formula; symmetry; theory; largest spin moment on one atom [μB]
NiPtF6; P312, trigonal; TPSS; 1.671